- tetragonal TaPt (P4/nmm, No. 129): HSE12s volume of the conventional unit cell 66.29 Å³, number of atoms in the cell 4
- rhombohedral Mg5S2Se2Te (R3m, No. 160): LDA volume of the conventional unit cell (hexagonal axes) 771.2 Å³, number of formula units Z 3
- orthorhombic MgGa2O4 (Cmce, No. 64): r²SCAN volume of the conventional unit cell (Z = 4) 304.6 Å³
- KScTi2O6 (I-42m): MACE-MPA-0+D3(BJ) (machine-learned potential) volume of the conventional unit cell 219.6 Å³, number of formula units Z 2
- tetragonal Y2CoIn (P4/mmm, No. 123): r²SCAN volume of the conventional unit cell (4 atoms) 92.88 Å³, volume per atom 23.22 Å³
- tetragonal Cs6V2Cl7F5 (P4/mmm, No. 123): r2SCAN+U volume of the conventional unit cell (20 atoms) 534.2 Å³
- monoclinic CdZnGe2O6 (C2/c, No. 15): SevenNet-0 (machine-learned potential) volume of the conventional unit cell 547.7 Å³, number of formula units Z 4
- rhombohedral LaTlS2 (R3m, No. 160): SCAN0 volume of the conventional unit cell (hexagonal axes) 353.3 Å³, number of atoms in the cell 12